Calculated properties

## SrLuFe₂O₅ [Pmma, orthorhombic]
PBE+U results
unit cell volume: 229.5 Å³
number of formula units Z: 2
volume per atom: 12.75 Å³

## Hf₃Ta₂Ge₃ [P6₃/mcm, hexagonal]
r²SCAN results
volume of the unit cell (Z = 2): 287.4 Å³

## KNbO₃ [Pm-3m, cubic]
PBEsol results
unit cell volume (Z = 1): 63.02 Å³

## antifluorite Rb2Se [Fm-3m]
PBE results
conventional cell volume (12 atoms): 531.9 Å³

## CdHg₄Se₅ [I-4m2, tetragonal]
r2SCAN+rVV10 results
conventional cell volume: 582.2 Å³
number of formula units Z: 2
volume per atom: 29.11 Å³

## Au₃Ag₂In₂Sb₃ [Pm, monoclinic]
r²SCAN results
cell volume (Z = 1): 232.2 Å³

## delafossite CuInO₂ [R-3m, rhombohedral]
PBEsol results
unit cell volume (hexagonal axes): 164.2 Å³
number of atoms in the cell: 12

## Al₂Ru [Fm-3m, cubic]
PBEsol results
unit cell volume (12 atoms): 196.4 Å³

## Ba₂FeO₂F₂ [I4/mmm, tetragonal]
r²SCAN results
unit cell volume: 228.5 Å³
number of formula units Z: 2

## CdZrO₃ [Pnma, orthorhombic]
r²SCAN results
conventional cell volume: 252.6 Å³
number of formula units Z: 4

## Pb₄Bi₂PN [Amm2, orthorhombic]
PBE results
volume of the conventional unit cell (Z = 2): 443.2 Å³
volume per atom: 27.70 Å³

## antiperovskite Sc3InN [Pm-3m]
r²SCAN results
cell volume V (Z = 1): 88.40 Å³

## Ba₂Zn₄Bi₃P [C222, orthorhombic]
r²SCAN results
conventional cell volume (20 atoms): 526.9 Å³

## Li₅Mg₂N₃ [R-3m, rhombohedral]
r²SCAN results
unit cell volume (hexagonal axes, Z = 3): 312.9 Å³

## LiTbSe₂ [R-3m, rhombohedral]
r²SCAN results
volume of the conventional unit cell (hexagonal axes): 280.1 Å³
number of formula units Z: 3

## KDyO₂ [R-3m, rhombohedral]
r²SCAN results
unit-cell volume (hexagonal axes, 12 atoms): 192.8 Å³

## ordered InP₀.₅As₀.₅ [P-4m2, tetragonal]
PBE+rVV10L results
unit-cell volume: 110.4 Å³
number of atoms in the cell: 4

## BaInAs [P3m1, trigonal]
SevenNet-0+D3(BJ) (machine-learned potential) results
volume of the unit cell (Z = 1): 95.78 Å³

## Sc₂InS [P6₃/mmc, hexagonal]
PET-OMat-S (machine-learned potential) results
volume of the conventional unit cell (Z = 2): 169.6 Å³

## HgZnS2 [R3m]
PET-OMat-S (machine-learned potential) results
unit cell volume (hexagonal axes): 281.0 Å³
number of formula units Z: 3
volume per atom: 23.42 Å³

## MgLa2Al [Fm-3m]
PBEsol results
unit cell volume (Z = 4): 444.2 Å³

## Zr₃Sb₂O₃ [Cmcm, orthorhombic]
r2SCAN+D3(BJ)-ATM results
cell volume: 682.3 Å³
number of formula units Z: 4
volume per atom: 21.32 Å³

## CsO [Cmce, orthorhombic]
MACE-MPA-0 (machine-learned potential) results
unit cell volume (16 atoms): 455.5 Å³

## Sr₂GaOsO₆ [Cmmm, orthorhombic]
r²SCAN results
unit cell volume (Z = 4): 480.8 Å³